[HSE06 hybrid DFT] CsInNbCl6 (C2/c, no. 15): theoretical bandgap = 1.5 eV